DFT results

Rb3PaO4 (Cmmm); r2SCAN meta-GGA; cell volume V (Z = 2) 325.9 Å³
MoReB2 (I41md); r2SCAN meta-GGA; cell volume V (Z = 4) 162.1 Å³